Simulation summary

GW (G0W0@r²SCAN) predicts that CaAgBiF₆ [P4₂nm, No. 102] has a theoretical least direct gap of 6.77 eV, a quasiparticle weight at valence top of 0.79, a quasiparticle weight at conduction bottom of 0.85, a theoretical band gap with spin-orbit coupling of 6.11 eV and a theoretical least direct gap with spin-orbit coupling of 6.14 eV.
DFT-PBEsol gives BaZnBi2 [I4/mmm] a bulk modulus of 37 GPa.